DFT results

Sr2ZrSnO6 (I4/m, no. 87), (001) in-plane biaxial strain of +1.5%, no out-of-plane cell relaxation
functional: PET-MAD-S 1.6 (machine-learned potential)
strain energy: 6.304 meV atom⁻¹
average in-plane normal stress (+ tensile, − compressive): 4.807 GPa

BaGa2GeS6 (P1, no. 1), spin polarisation off
functional: r2SCAN+rVV10
crystal density: 3.90 g/cm³
cohesive energy E_c: 4.20 eV atom⁻¹
expt.: BaGa2GeS6 (trigonal, R3): density = 3.902 g/cm³ (calculated from lattice parameters, X-ray)

W2HI2Br3 (Cm, no. 8)
functional: r2SCAN+U+rVV10
crystal density: 6.05 g/cm³
decomposition energy (negative if stable): 100 meV atom⁻¹

HgZn3Se2Te2 (Pmm2), +0.5% biaxial strain in the (001) plane
functional: PBEsol
strain energy: 0.153 meV atom⁻¹
average in-plane normal stress (+ tensile, − compressive): 0.301 GPa

ScAlMoO6 (Pbcn, no. 60)
functional: r2SCAN+U
bulk modulus B_0: 204 GPa

CaBeSi (P-6m2, no. 187)
functional: r²SCAN
cell volume per atom: 19 Å³ per atom

MgHCl (P4/nmm, no. 129)
functional: time-dependent LDA
main EELS peak energy (TDDFT): 18.8 eV

Ac2AgIn (P4/mmm, no. 123)
functional: r²SCAN
crystal density: 8.57 g/cm³
cohesive energy E_c: 3.49 eV atom⁻¹
DOS at E_F: 0.92 per eV per atom

Y2Mn4O7 (C2/m, no. 12)
functional: a learned potential, which relaxed it where DFT didn't
volume from machine-learning force field relaxation without DFT refinement: 12.56 Å³ per atom
formation energy ΔE_f predicted by a machine-learned interatomic potential (MLIP) for its own relaxed structure: -2.716 eV atom⁻¹
MLIP E_hull (MLIP-relaxed structure): 73 meV atom⁻¹

MgPdF6 (R-3)
functional: G0W0 from r2SCAN, before the exciton
calculated G0W0 band gap without excitonic effects: 5.69 eV

YPd2Al3 (P6/mmm, no. 191)
functional: r²SCAN
net magnetization: 0.0 μB per atom

Li5Mo3O8 (R3m, no. 160)
functional: r²SCAN
largest atomic magnetic moment: 0.16 μB
saturation magnetization: 0.08 T
E(lowest non-FM order) − E(FM): 0.0 meV per magnetic atom

InAlO3 (R3m)
functional: PBEsol
lowest optical-branch frequency at the BZ center (negative for an imaginary mode): 179.3 1/cm
directionally averaged lattice thermal conductivity κ_L at 300 K: 26.69 W/(m·K)
phonon thermal conductivity κ_ph in the plane normal to c at 300 K: 28.76 W/(m·K)
c-axis lattice thermal conductivity at 300 K: 22.55 W/(m·K)
κ_l,avg (300 K, no isotope scattering): 26.73 W/(m·K)
mean clamped-ion dielectric constant: 4.011

GaAsH2Br2 (C2221, no. 20)
functional: a learned potential, harmonic, on a structure that the potential relaxed and DFT didn't
frequency of the softest zone-centre optic mode with a machine-learning interatomic potential (negative when imaginary): 30 1/cm
highest Γ-point phonon frequency without LO-TO splitting (machine-learning potential): 2307 1/cm
minimum phonon frequency over cell-doubling q-points with a machine-learned interatomic potential (negative values denote imaginary frequencies): 13 1/cm
largest imaginary phonon frequency from a machine-learning potential (given as negative, 0 if none): 0 1/cm
maximum phonon frequency (machine-learning potential): 2308 1/cm
average vibrational frequency calculated with a machine-learned force field: 471 1/cm

MnSbO4 (P21/c, no. 14)
functional: r2SCAN+U
largest atomic magnetic moment: 3.38 μB
saturation magnetization: 0.00 T
E(lowest non-FM order) − E(FM): -2.3 meV per magnetic atom

Ca2TiNbO6 (Pmm2, no. 25)
functional: SevenNet-0 (machine-learned potential)
cell volume per atom: 13 Å³ per atom

AsSeI (P3m1, no. 156)
functional: r²SCAN
formation energy from the elements: -0.1 eV atom⁻¹

BePO3F (P1, no. 1)
functional: r²SCAN
electronic dielectric permittivity ε_el (r2SCAN meta-GGA): 1.80

Ti2Co3Sn2 (R-3m, no. 166)
functional: r²SCAN
remark: the magnetic order is undecided
largest atomic magnetic moment: 1.27 μB
saturation magnetization: 0.12 T
magnitude of the spin polarisation of the Fermi-level density of states: 64 %
E(lowest non-FM order) − E(FM): 0.0 meV per magnetic atom

ReTc3 (Pm-3m)
functional: a calculation of the electrons' pair interaction (RPA screening on LDA's bands)
Fermi-surface-averaged screened Coulomb interaction μ: 0.35

ordered Zr0.5Hf0.5C (P4/mmm, no. 123)
functional: r²SCAN
C33: 495.5 GPa
C44: 176.9 GPa
direction-averaged Drude plasma frequency: 3.289 eV
ab-plane unscreened plasma frequency: 3.256 eV
c-axis Drude plasma frequency: 3.352 eV
directionally averaged resistivity–mean free path product: 32.02 10⁻¹⁶ Ω m²

BaHo2NiO5 (Immm)
functional: r²SCAN
remark: 4f moments left out
largest atomic magnetic moment: 1.54 μB
saturation magnetization: 0.00 T
E(lowest non-FM order) − E(FM): -87 meV per magnetic atom

BaMg2P2 (P-3m1, no. 164)
functional: r²SCAN
calculated direct gap E_g^dir: 2.10 eV

rutile VO2 (P42/mnm, no. 136), Cl_{O}, 1 in every 16 substituted
functional: LDA
ΔE_sub: 2.7 eV